At the r²SCAN level, CuAu14Si in Amm2, No. 38 shows a Cu-site Vzz of -0.45 ×10²¹ V/m², an electric field gradient asymmetry η at the copper nucleus of 0.92, a magnitude of CQ(Cu) of 2.37 MHz, a maximum copper nuclear quadrupole resonance (NQR) frequency of 1.34 MHz, a Si-site Vzz of 1.81 ×10²¹ V/m² and an electric field gradient asymmetry η at the silicon nucleus of 0.36.

At the r²SCAN level, GaP3O9 in Cc shows a Ga-site Vzz of 0.69 ×10²¹ V/m², an electric field gradient asymmetry η at the gallium nucleus of 0.99, a magnitude of CQ(Ga) of 2.84 MHz and a maximum gallium nuclear quadrupole resonance (NQR) frequency of 1.63 MHz.

According to r²SCAN, KBe2ScF8 in C2/m has a K-site Vzz of -1.91 ×10²¹ V/m², an electric field gradient asymmetry η at the potassium nucleus of 0.01, a magnitude of CQ(K) of 2.79 MHz, a maximum potassium nuclear quadrupole resonance (NQR) frequency of 1.39 MHz, a Be-site Vzz of -0.45 ×10²¹ V/m² and an electric field gradient asymmetry η at the beryllium nucleus of 0.08.

At the r²SCAN level, BaSrCa2Pd in P4/mmm, No. 123 shows a Ca-site Vzz of -3.91 ×10²¹ V/m², a magnitude of CQ(Ca) of 3.85 MHz and a maximum calcium nuclear quadrupole resonance (NQR) frequency of 0.826 MHz.

According to r²SCAN, YCu2Sb2 in Cmcm, No. 63 has an Y-site Vzz of -0.70 ×10²¹ V/m² and an electric field gradient asymmetry η at the yttrium nucleus of 0.58.

According to r2SCAN+rVV10, RbNaMoS4 in P21/m, No. 11 has a Rb-site Vzz of -1.90 ×10²¹ V/m², an electric field gradient asymmetry η at the rubidium nucleus of 0.72, a magnitude of CQ(Rb) of 6.13 MHz, a maximum rubidium nuclear quadrupole resonance (NQR) frequency of 3.32 MHz, a Na-site Vzz of 0.50 ×10²¹ V/m² and an electric field gradient asymmetry η at the sodium nucleus of 0.46.

According to r²SCAN, Ta2Nb6W in P-1 has a Ta-site Vzz of 2.63 ×10²¹ V/m², an electric field gradient asymmetry η at the tantalum nucleus of 0.40, a magnitude of CQ(Ta) of 201 MHz, a maximum tantalum nuclear quadrupole resonance (NQR) frequency of 42.4 MHz, a W-site Vzz of -8.08 ×10²¹ V/m² and an electric field gradient asymmetry η at the tungsten nucleus of 0.24.

At the r²SCAN level, Ba4InIr3O12 in C2/m, No. 12 shows an In-site Vzz of 0.88 ×10²¹ V/m², an electric field gradient asymmetry η at the indium nucleus of 0.47, a magnitude of CQ(In) of 16.4 MHz and a maximum indium nuclear quadrupole resonance (NQR) frequency of 2.69 MHz.

According to r²SCAN, Ca2AuGa in Amm2, No. 38 has a Ga-site Vzz of 5.09 ×10²¹ V/m², an electric field gradient asymmetry η at the gallium nucleus of 0.35, a magnitude of CQ(Ga) of 21.0 MHz and a maximum gallium nuclear quadrupole resonance (NQR) frequency of 10.7 MHz.

At the r²SCAN level, Ca2YRuO6 in Pc, No. 7 shows an Y-site Vzz of -9.70 ×10²¹ V/m², an electric field gradient asymmetry η at the yttrium nucleus of 0.89, a Ru-site Vzz of -2.81 ×10²¹ V/m², an electric field gradient asymmetry η at the ruthenium nucleus of 0.43, a magnitude of CQ(Ru) of 31.2 MHz and a maximum ruthenium nuclear quadrupole resonance (NQR) frequency of 9.05 MHz.

At the r²SCAN level, MnNi3Zn2 in P4/mmm, No. 123 shows a Mn-site Vzz of 1.45 ×10²¹ V/m², an electric field gradient asymmetry η at the manganese nucleus of 0.00, a magnitude of CQ(Mn) of 11.6 MHz, a maximum manganese nuclear quadrupole resonance (NQR) frequency of 3.48 MHz, a Zn-site Vzz of -0.50 ×10²¹ V/m² and an electric field gradient asymmetry η at the zinc nucleus of 0.00.

According to r²SCAN, YCrPaO6 in P312 has an O-site Vzz of 4.96 ×10²¹ V/m², an electric field gradient asymmetry η at the oxygen nucleus of 0.23, a magnitude of CQ(O) of 3.07 MHz and a maximum oxygen nuclear quadrupole resonance (NQR) frequency of 0.912 MHz.

According to r²SCAN, FrSb(AsO4)2 in P-3, No. 147 has a Fr-site Vzz of 14.6 ×10²¹ V/m², an electric field gradient asymmetry η at the francium nucleus of 0.00, a Sb-site Vzz of -0.76 ×10²¹ V/m², an electric field gradient asymmetry η at the antimony nucleus of 0.00, a magnitude of CQ(Sb) of 10.0 MHz and a maximum antimony nuclear quadrupole resonance (NQR) frequency of 3.00 MHz.

At the r2SCAN+rVV10 level, Cs3Sc2As3 in P21/m, No. 11 shows a Sc-site Vzz of 4.28 ×10²¹ V/m², an electric field gradient asymmetry η at the scandium nucleus of 0.88, a magnitude of CQ(Sc) of 22.8 MHz and a maximum scandium nuclear quadrupole resonance (NQR) frequency of 4.47 MHz.

According to r2SCAN+rVV10, CsAsH2 in Pmmn has a Cs-site Vzz of 1.73 ×10²¹ V/m², an electric field gradient asymmetry η at the cesium nucleus of 0.64, a magnitude of CQ(Cs) of 0.143 MHz, a maximum cesium nuclear quadrupole resonance (NQR) frequency of 0.029 MHz, an As-site Vzz of -32.3 ×10²¹ V/m² and an electric field gradient asymmetry η at the arsenic nucleus of 0.63.

At the r²SCAN level, Pt12AgSn3 in P4/mmm, No. 123 shows an Ag-site Vzz of 0.55 ×10²¹ V/m² and an electric field gradient asymmetry η at the silver nucleus of 0.00.

At the r²SCAN level, Ca2RhGa3 in P63/mmc, No. 194 shows a Ga-site Vzz of -8.13 ×10²¹ V/m², an electric field gradient asymmetry η at the gallium nucleus of 0.00, a magnitude of CQ(Ga) of 33.6 MHz and a maximum gallium nuclear quadrupole resonance (NQR) frequency of 16.8 MHz.

According to r2SCAN+rVV10, C14H12N2NiO4 in P21/c, No. 14 has a N-site Vzz of 8.51 ×10²¹ V/m², an electric field gradient asymmetry η at the nitrogen nucleus of 0.45, a magnitude of CQ(N) of 4.21 MHz, a maximum nitrogen nuclear quadrupole resonance (NQR) frequency of 3.62 MHz, a Ni-site Vzz of -19.3 ×10²¹ V/m² and an electric field gradient asymmetry η at the nickel nucleus of 0.34.

According to r²SCAN, La2IrSi in Amm2, No. 38 has a Si-site Vzz of -0.63 ×10²¹ V/m².

At the r²SCAN level, Zr2CuGa3 in Cm, No. 8 shows a Cu-site Vzz of 1.66 ×10²¹ V/m², an electric field gradient asymmetry η at the copper nucleus of 0.27, a magnitude of CQ(Cu) of 8.82 MHz and a maximum copper nuclear quadrupole resonance (NQR) frequency of 4.46 MHz.

At the r²SCAN level, LaNiCu in Pmma, No. 51 shows a La-site Vzz of -3.46 ×10²¹ V/m², an electric field gradient asymmetry η at the lanthanum nucleus of 0.01, a magnitude of CQ(La) of 17.2 MHz, a maximum lanthanum nuclear quadrupole resonance (NQR) frequency of 3.69 MHz, a Ni-site Vzz of 3.21 ×10²¹ V/m² and an electric field gradient asymmetry η at the nickel nucleus of 0.00.

According to r²SCAN, WNi2Ir in Pmmn, No. 59 has a W-site Vzz of -5.58 ×10²¹ V/m², a Ni-site Vzz of 1.27 ×10²¹ V/m², an electric field gradient asymmetry η at the nickel nucleus of 0.15, a magnitude of CQ(Ni) of 4.98 MHz and a maximum nickel nuclear quadrupole resonance (NQR) frequency of 2.50 MHz.

According to r²SCAN, Zr3AlC2 MAX phase has an Al-site Vzz of -5.22 ×10²¹ V/m², an electric field gradient asymmetry η at the aluminum nucleus of 0.00, a magnitude of CQ(Al) of 18.5 MHz, a maximum aluminum nuclear quadrupole resonance (NQR) frequency of 5.55 MHz, a C-site Vzz of 0.48 ×10²¹ V/m² and an electric field gradient asymmetry η at the carbon nucleus of 0.00.

According to r2SCAN+U, K2CdNp3O12 in P-1 has a K-site Vzz of -0.62 ×10²¹ V/m², an electric field gradient asymmetry η at the potassium nucleus of 0.54, a magnitude of CQ(K) of 0.904 MHz, a maximum potassium nuclear quadrupole resonance (NQR) frequency of 0.474 MHz, a Cd-site Vzz of -5.28 ×10²¹ V/m² and an electric field gradient asymmetry η at the cadmium nucleus of 0.41.

At the r²SCAN level, La2Ag4Zn3Ga in P-4m2, No. 115 shows a La-site Vzz of 4.87 ×10²¹ V/m², an electric field gradient asymmetry η at the lanthanum nucleus of 0.32, a magnitude of CQ(La) of 24.3 MHz, a maximum lanthanum nuclear quadrupole resonance (NQR) frequency of 5.14 MHz, a Ga-site Vzz of -4.37 ×10²¹ V/m² and an electric field gradient asymmetry η at the gallium nucleus of 0.00.

At the r²SCAN level, Zr3VRu4 in P4/mmm, No. 123 shows a V-site Vzz of -4.81 ×10²¹ V/m², an electric field gradient asymmetry η at the vanadium nucleus of 0.08, a magnitude of CQ(V) of 6.05 MHz and a maximum vanadium nuclear quadrupole resonance (NQR) frequency of 1.30 MHz.

At the r²SCAN level, Np2AsN2 in P-3m1, No. 164 shows an As-site Vzz of 1.41 ×10²¹ V/m², an electric field gradient asymmetry η at the arsenic nucleus of 0.62, a magnitude of CQ(As) of 10.6 MHz, a maximum arsenic nuclear quadrupole resonance (NQR) frequency of 5.61 MHz, a N-site Vzz of -0.12 ×10²¹ V/m² and an electric field gradient asymmetry η at the nitrogen nucleus of 0.51.

According to r2SCAN+U, Sr2CoPdO6 in P-1 has a Sr-site Vzz of -2.94 ×10²¹ V/m², an electric field gradient asymmetry η at the strontium nucleus of 0.43, a magnitude of CQ(Sr) of 21.7 MHz, a maximum strontium nuclear quadrupole resonance (NQR) frequency of 3.56 MHz, a Co-site Vzz of 14.1 ×10²¹ V/m² and an electric field gradient asymmetry η at the cobalt nucleus of 0.13.

At the r²SCAN level, AgBi2InS5 in Cmc21, No. 36 shows an Ag-site Vzz of 2.47 ×10²¹ V/m², an electric field gradient asymmetry η at the silver nucleus of 0.86, an In-site Vzz of 4.50 ×10²¹ V/m², an electric field gradient asymmetry η at the indium nucleus of 0.21, a magnitude of CQ(In) of 84.0 MHz and a maximum indium nuclear quadrupole resonance (NQR) frequency of 13.9 MHz.

At the r²SCAN level, Ba3Al2Ge2 in Immm, No. 71 shows an Al-site Vzz of -1.09 ×10²¹ V/m², an electric field gradient asymmetry η at the aluminum nucleus of 0.39, a magnitude of CQ(Al) of 3.86 MHz, a maximum aluminum nuclear quadrupole resonance (NQR) frequency of 1.13 MHz, a Ge-site Vzz of 2.20 ×10²¹ V/m² and an electric field gradient asymmetry η at the germanium nucleus of 0.81.

According to r²SCAN, Nb3B3C in Cmcm, No. 63 has a C-site Vzz of -0.91 ×10²¹ V/m² and an electric field gradient asymmetry η at the carbon nucleus of 0.08.

According to r2SCAN+rVV10, Na3Tl3GeI8 in R-3m, No. 166 has a Ge-site Vzz of -0.016 ×10²¹ V/m², an electric field gradient asymmetry η at the germanium nucleus of 0.00, a magnitude of CQ(Ge) of 0.077 MHz and a maximum germanium nuclear quadrupole resonance (NQR) frequency of 0.013 MHz.